As2CuLa2O2Rh (P-4m2) | r2SCAN meta-GGA | density of states at the Fermi level 0.39 per eV per atom